Computed values

LaNi4Pd (Cmmm) was studied in DFT (r2SCAN), where its energy above hull (E<sub>hull</sub>) equals 14 meV/atom, its cohesive energy equals 4.77 eV atom⁻¹, its DOS at the Fermi level equals 0.77 per eV per atom, its unenhanced Sommerfeld coefficient γ equals 10.86 mJ/(mol K²) and its ρ<sub>calc</sub> equals 8.93 g cm⁻³.

Sr2PtAu3Ge4 (P-4m2) was studied in DFT (r2SCAN), where its energy above hull (E<sub>hull</sub>) equals 36 meV/atom, its cohesive energy equals 4.08 eV atom⁻¹, its DOS at the Fermi level equals 0.45 per eV per atom, its unenhanced Sommerfeld coefficient γ equals 10.6 mJ/(mol K²), its ρ<sub>calc</sub> equals 9.85 g cm⁻³ and its E<sub>form</sub> (SOC) equals -0.578 eV atom⁻¹.

orthorhombic Sc<sub>6</sub>NiGa<sub>5</sub> (Cmmm, #65) was studied in DFT (r2SCAN), where its energy above hull (E<sub>hull</sub>) equals 62 meV/atom, its cohesive energy equals 4.19 eV atom⁻¹, its DOS at the Fermi level equals 0.48 per eV per atom, its unenhanced Sommerfeld coefficient γ equals 13.6 mJ/(mol K²) and its ρ<sub>calc</sub> equals 5.15 g cm⁻³.

tetragonal LaMg<sub>6</sub>Ge<sub>2</sub> (P4/mmm, #123) was studied in DFT (r2SCAN), where its energy above hull (E<sub>hull</sub>) equals 32 meV/atom, its cohesive energy equals 2.78 eV atom⁻¹, its DOS at the Fermi level equals 0.28 per eV per atom, its unenhanced Sommerfeld coefficient γ equals 6.03 mJ/(mol K²) and its ρ<sub>calc</sub> equals 3.54 g cm⁻³.